DFT results

## cubic Hf6Rh7Al16 (space group Fm-3m)
DFT-r2SCAN results
unit cell volume (116 atoms): 1824 Å³
volume per atom: 15.72 Å³